B2 RuV (No. 221) | PBEsol | unit cell volume (Z = 1): 26.22 Å³ | volume per atom: 13.11 Å³
orthorhombic CuSe4TaZn (No. 23) | vdW-DF-cx | cell volume: 347.2 Å³ | number of atoms in the cell: 14
orthorhombic K3Te7 (No. 65) | r²SCAN | conventional cell volume (20 atoms): 790.6 Å³
MgRh2O4 (P2/m) | r²SCAN | volume of the unit cell (Z = 1): 75.81 Å³
HTeO2F (P212121) | r2SCAN+D4 | conventional cell volume (Z = 4): 256.2 Å³
tetragonal GeO8SiZr2 (No. 82) | SevenNet-l3i5 (machine-learned potential) | conventional cell volume: 252.0 Å³ | number of atoms in the cell: 24
orthorhombic Ag2Au (No. 63) | r²SCAN | cell volume V: 208.8 Å³ | number of formula units Z: 4
Sn2GeSTe2 (P3m1) | r²SCAN | cell volume V: 173.1 Å³ | number of formula units Z: 1
tetragonal Fe3Ir3Mn2Pb2Ti8 (No. 139) | r²SCAN | conventional cell volume: 592.9 Å³ | number of atoms in the cell: 36 | volume per atom: 16.47 Å³
monoclinic BGa7P8 (No. 6) | PBEsol | cell volume V (Z = 1): 301.0 Å³
MgLaCu2 (P63/mmc) | PBEsol | conventional cell volume (Z = 2): 159.7 Å³
TiZn2Ge (P4/mmm) | PBEsol | cell volume (Z = 1): 57.83 Å³ | volume per atom: 14.46 Å³